Compound, Symmetry, Method, Result
Ga2Al2As3Sb, Cmm2, GFN1-xTB (tight binding), conventional cell volume 382.5 Å³; number of formula units Z 2
Rb2EuF6, P-3m1, r2SCAN, cell volume V 161.5 Å³; number of atoms in the cell 9
Sr2CuTeO6, I4/m, r2SCAN+rVV10, unit cell volume 248.2 Å³; number of atoms in the cell 20
KHgSbTe3, P21/c, r2SCAN, unit cell volume (Z = 4) 863.8 Å³
CdMnSSe, Cm, optB88-vdW, unit cell volume (16 atoms) 411.4 Å³; volume per atom 25.72 Å³
PtNiGe2, Pmn21, PBE, volume of the conventional unit cell 123.5 Å³; number of atoms in the cell 8
In2Al2P3As, R3m, GFN1-xTB (tight binding), "cell volume (hexagonal axes, 24 atoms) 568.9 Å³; volume per atom 23.70 Å³"
Cu3Sn4, C2/m, r2SCAN, cell volume V 275.5 Å³; number of formula units Z 2; volume per atom 19.68 Å³